Simulation summary

crystal  space group  method  m_e* along c [m0]  effective mass of electrons along the crystallographic a axis [m0]  conduction-band effective mass along b [m0]
bismuth copper oxysulfide  C2221  DFT-r2SCAN  0.23  0.23  4.7